1. LuYAl2O6 in R32: MACE-MPA-0 (machine-learned potential) unit cell volume (hexagonal axes, Z = 3) 305.5 Å³
2. tetragonal CrF6Rb2Sc in #139: r²SCAN+U volume of the unit cell 341.4 Å³, number of atoms in the cell 20
3. NiIr in Cm: r2SCAN meta-GGA cell volume V 151.4 Å³, number of atoms in the cell 12
4. Ca3MoO6 in P21/c: HSE06 hybrid DFT conventional cell volume (Z = 2) 255.2 Å³
5. NbAg7 in Im-3m: r2SCAN meta-GGA unit cell volume 282.0 Å³, number of formula units Z 2, volume per atom 17.62 Å³
6. tetragonal Al2As3In in #119: DFT-LDA unit cell volume 288.3 Å³, number of formula units Z 2, volume per atom 24.02 Å³
7. tetragonal Cd5Cs4Cu2Se8 in #111: r²SCAN+rVV10 volume of the conventional unit cell 548.3 Å³, number of atoms in the cell 19
8. MgTiB4 in Pmmm: DFT (PBEsol) cell volume 53.00 Å³, number of formula units Z 1
9. MoPb2 in I4/mcm: HSE06 hybrid DFT volume of the unit cell 267.2 Å³, number of atoms in the cell 12
10. monoclinic Co3Hf2Si4 in #14: MACE-MPA-0 (machine-learned potential) unit cell volume 237.9 Å³, number of atoms in the cell 18
11. tetragonal NiTi3 in #123: PET-OMat-S (machine-learned potential) unit-cell volume 61.00 Å³, number of formula units Z 1
12. orthorhombic O6TiZr2 in #71: DFT (PBE) volume of the unit cell (18 atoms) 190.6 Å³
13. tetragonal FLiPbTe in #129: PET-MAD-S 1.6 (machine-learned potential) unit cell volume (Z = 2) 176.6 Å³
14. monoclinic CaGe2Zn2 in #12: r2SCAN meta-GGA unit cell volume (Z = 2) 191.2 Å³
15. monoclinic Br6MgZn2 in #15: r²SCAN+rVV10 volume of the conventional unit cell (Z = 4) 976.7 Å³
16. Sc2MnAuC in P4/mmm: r2SCAN meta-GGA unit-cell volume (5 atoms) 79.90 Å³, volume per atom 15.98 Å³
17. HfZr3O8 in I-42m: r2SCAN meta-GGA unit-cell volume 269.2 Å³, number of atoms in the cell 24
18. orthorhombic H2LiP in #70: r²SCAN+rVV10 cell volume (Z = 16) 876.2 Å³
19. tetragonal Al2Pt5U in #139: DFT-LDA volume of the conventional unit cell 248.1 Å³, number of atoms in the cell 16
20. C10H6CdN12 in I41/amd: r²SCAN+rVV10 unit cell volume (Z = 4) 1354 Å³
21. C10H2F2O2S2 in C2/c: SevenNet-0+D3(BJ) (machine-learned potential) volume of the conventional unit cell 1853 Å³, number of atoms in the cell 144
22. tetragonal Ge3Si7 in #119: DFT (PBEsol) volume of the conventional unit cell 416.1 Å³, number of formula units Z 2
23. hexagonal NbRu3 in #194: MS0 unit cell volume (8 atoms) 115.2 Å³
24. hexagonal CNa6Te in #187: DFT (PBE) cell volume V 207.2 Å³, number of formula units Z 1